DFT results

With PBEsol, we obtain for InGaP2 (P3m1) a cell volume of 90.72 Å³, a number of atoms in the cell of 4 and a volume per atom of 22.68 Å³.

With r²SCAN, we obtain for Hf2CN (R-3m, No. 166) a unit cell volume (hexagonal axes) of 144.5 Å³ and a number of formula units Z of 3.

Calculations on BaPd2Al5 (P4mm) with r²SCAN yield a volume of the conventional unit cell of 162.0 Å³ and a number of atoms in the cell of 8.

Calculations on Nb5Ge (Cmmm, No. 65) with r²SCAN yield a conventional cell volume of 209.7 Å³ and a number of atoms in the cell of 12.

Calculations on Zr9Co7In14 (Fm-3m) with r²SCAN yield a conventional cell volume (Z = 4) of 2341 Å³ and a volume per atom of 19.51 Å³.

Calculations on NbHfAgC (P2/m, No. 10) with r²SCAN yield a unit-cell volume (Z = 2) of 127.3 Å³.

With GFN1-xTB (tight binding), we obtain for ordered Al0.5Ga0.5P0.25As0.75 (F-43m, No. 216) a unit cell volume (64 atoms) of 1440 Å³.

Calculations on AlFBrI (R3m) with r²SCAN+D3(BJ) yield a unit-cell volume (hexagonal axes) of 259.5 Å³ and a number of formula units Z of 3.

Calculations on InTaS2 (P-6m2, No. 187) with PBE yield a unit-cell volume (Z = 1) of 85.71 Å³.

With r²SCAN, we obtain for LiZnPS4 (I-4) a volume of the conventional unit cell of 299.0 Å³, a number of formula units Z of 2 and a volume per atom of 21.36 Å³.

With r²SCAN, we obtain for MgSmSi (Pnma, No. 62) a unit cell volume of 269.8 Å³ and a number of formula units Z of 4.

With PBEsol, we obtain for ordered Hg0.75Cd0.25Se0.5Te0.5 (Cm, No. 8) a cell volume (16 atoms) of 506.5 Å³.

Calculations on Cd2Mg2Te3Se (C2, No. 5) with PET-OMat-S (machine-learned potential) yield a unit cell volume of 536.0 Å³, a number of formula units Z of 2 and a volume per atom of 33.50 Å³.

Calculations on MnMo2W2 (R-3m, No. 166) with r²SCAN yield a volume of the unit cell (hexagonal axes, Z = 3) of 230.5 Å³ and a volume per atom of 15.37 Å³.

With r²SCAN, we obtain for CaRb2SbO3F3 (R3m, No. 160) a volume of the conventional unit cell (hexagonal axes) of 478.2 Å³ and a number of formula units Z of 3.

Calculations on OsO2F3 (Pc, No. 7) with r²SCAN+rVV10 yield a unit cell volume of 307.7 Å³, a number of formula units Z of 4 and a volume per atom of 12.82 Å³.

With r²SCAN, we obtain for Au2AcNa (Fm-3m, No. 225) a volume of the conventional unit cell of 415.2 Å³, a number of formula units Z of 4 and a volume per atom of 25.95 Å³.

Calculations on Y5PtGa2 (Pbam) with r²SCAN yield a volume of the unit cell (16 atoms) of 410.6 Å³ and a volume per atom of 25.66 Å³.

With HSE06, we obtain for W4Ta5 (P-3m1, No. 164) a cell volume V (Z = 1) of 152.4 Å³.

With r²SCAN, we obtain for NiPt12Cu3 (P4/mmm) a unit cell volume (Z = 1) of 230.2 Å³.

With r²SCAN, we obtain for Sc4ZrO (C2/c) a cell volume V of 477.4 Å³ and a number of atoms in the cell of 24.

With LDA, we obtain for InScYN3 (P2/m, No. 10) a volume of the unit cell (Z = 2) of 149.0 Å³.

Calculations on RuLaSi3 (I4mm, No. 107) with r²SCAN yield a volume of the unit cell of 181.2 Å³, a number of formula units Z of 2 and a volume per atom of 18.12 Å³.

With SevenNet-0 (machine-learned potential), we obtain for SnCoRhSrSi (Imm2, No. 44) a cell volume V (Z = 2) of 199.6 Å³.